We ran r²SCAN on K3NaFe2O8 in #15 and found that its volume of the conventional unit cell is 866.3 Å³ and its number of formula units Z is 4.